BiCu2Br [P-6m2] by DFT-LDA → unit-cell volume (4 atoms) 76.36 Å³, volume per atom 19.09 Å³
ZnTiSc2C [P4/mmm] by r2SCAN meta-GGA → cell volume 83.75 Å³, number of atoms in the cell 5, volume per atom 16.75 Å³